Calculated properties

compound & symmetry & case & theory & remark & result & expt. \\
\hline
LaBi3Fe4O12 & R3c & - & r2SCAN linear response, mean field & - & molecular-field Néel point from a linear-response calculation 921 K & - \\
ordered Sc0.5In0.5N & P4/mmm & +1% uniaxial strain along [110] & r2SCAN0 & - & calculated smallest valence-to-conduction band gap at the same k-point 2.941 eV & - \\
RbKO & F-43m & - & r²SCAN & - & crystal density 3.30 g/cm3; energy above the lowest-energy combination of other phases 12 meV per atom; E_coh 2.58 eV/atom & - \\
KLaZr2O6 & Pmm2 & at 6 GPa & GGA-PBEsol & - & calculated smallest valence-to-conduction band gap at the same k-point 3.299 eV & - \\
NaAgIn4Bi & P4/mmm & - & r2SCAN+rVV10 & - & crystal density 7.40 g/cm3; energy above the lowest-energy combination of other phases 42 meV per atom; E_coh 2.60 eV/atom; total density of states (TDOS) at EF 0.38 per eV per atom & - \\
ordered ZnTe0.75S0.25 & P-43m & - & WC & - & cell volume per atom 26.3 Å^3/atom & - \\
NiSe & P63/mmc & on the lattice of NiS & GGA-PBEsol & doubtful & Fermi velocity averaged over the Fermi surface 4.695 10⁵ m/s & - \\
Th3Ni3Sb4 & I-43d & - & r2SCAN+rVV10 & - & crystal density 10.28 g/cm3; energy above the lowest-energy combination of other phases -190 meV per atom; E_coh 5.51 eV/atom & - \\
TaVC2 & P-6m2 & on the lattice of TaNbC2 & GGA-PBEsol & - & magnetic moment per atom 0.20 μB/atom & - \\
Na3Ca(SO4)2F & Fmm2 & - & GGA-PBEsol & - & magnetic moment per atom 0.00 μB/atom & - \\
Sc7AlC6 & R3 & - & r2SCAN+rVV10 & - & cell volume per atom 13.1 Å^3/atom & - \\
GeS & P-3m1 & - & r2SCAN+D4 & - & crystal density 3.34 g/cm3; energy above the lowest-energy combination of other phases 102 meV per atom & GeS (amorphous): density = 3.31 g/cm³ \\
R-Nb2O5 & C2/m & - & r2SCAN+rVV10 & - & minimum optical vibrational frequency 124 cm^-1; highest Γ-point phonon frequency including LO–TO splitting 996 cm^-1 & - \\
ordered PbZr0.5Ti0.5O3 & R3 & - & r²SCAN & - & formation energy from the elements -2.61 eV/atom & - \\
ordered Cd0.5Mg0.5Se & R3m & - & GGA-PBEsol & - & cell volume per atom 27.2 Å^3/atom & - \\
KZn4P3 & R-3m & - & r²SCAN & - & static k value 25.2 & - \\
Li9Pd2O4F5 & Immm & - & r2SCAN+rVV10 & - & crystal density 3.98 g/cm3; energy above the lowest-energy combination of other phases 18 meV per atom; E_coh 4.30 eV/atom & - \\
LaAu3O6 & R-3m & - & r2SCAN+rVV10 & - & crystal density 8.62 g/cm3; energy above the lowest-energy combination of other phases 124 meV per atom; E_coh 4.30 eV/atom & - \\
TcH2 & P6_3mc & - & r²SCAN & - & crystal density 8.28 g/cm3; energy above the lowest-energy combination of other phases 264 meV per atom; E_coh 3.43 eV/atom; total density of states (TDOS) at EF 0.58 per eV per atom & - \\
PdCdAs & F-43m & - & r2SCAN+rVV10 & - & cell volume per atom 19.5 Å^3/atom & - \\
Zr2TaHfN4 & P-6m2 & - & GGA-PBEsol & - & B0 290 GPa & - \\
NaLaTe4 & P4/nbm & - & r²SCAN & - & calculated minimum direct energy gap 1.33 eV & - \\
InGa2PAs2 & P3m1 & Pb replacing In, 1 in 4 & PBE+D3 & doubtful: it includes the strain energy of another functional's geometry & ΔE_sub 1.21 eV & - \\
Li3B13N14 & Pc & - & r2SCANh & - & formation energy from the elements -1.28 eV/atom & - \\